[r2SCAN+U] Cr2NiGeO6 (R3, #146): √⟨u²⟩ per Cartesian component for Ni at 0 K = 0.038 Å, √⟨u²⟩ per Cartesian component for Cr at 0 K = 0.035 Å, √⟨u²⟩ per Cartesian component for Ge at 0 K = 0.032 Å, √⟨u²⟩ per Cartesian component for O at 0 K = 0.049 Å
[r²SCAN] Mn2Sr2OSe2F2 (I4/mmm, #139): √⟨u²⟩ per Cartesian component for Sr at 0 K = 0.043 Å, √⟨u²⟩ per Cartesian component for Mn at 0 K = 0.052 Å, √⟨u²⟩ per Cartesian component for O at 0 K = 0.068 Å, √⟨u²⟩ per Cartesian component for Se at 0 K = 0.044 Å, √⟨u²⟩ per Cartesian component for F at 0 K = 0.063 Å